r2SCAN meta-GGA predicts that VPt$_{6}$Ga [P4/mmm, no. 123] has an E$_{hull}$ of 0.0 meV/atom, a cohesive energy E$_{c}$ of 5.72 eV atom⁻¹, a DOS at E$_{F}$ of 0.63 per eV per atom, an unenhanced Sommerfeld coefficient γ of 11.92 mJ/(mol K²), a mass density of 18.05 g cm⁻³ and a ΔE$_{f}$ with SOC of -0.494 eV atom⁻¹. PBEsol+DMFT predicts that NiCuTe4 [P2/m] has a Sommerfeld parameter γ of 8.160 mJ/(mol K²). PBEsol+DMFT gives NbMoTi6 [P4/mmm] a Sommerfeld parameter γ of 36.528 mJ/(mol K²). PBEsol+DMFT predicts that GdCoPb$_{5}$ [P4/mmm, no. 123] (+2% biaxial strain parallel to (001)) has a Sommerfeld parameter γ of 18.613 mJ/(mol K²).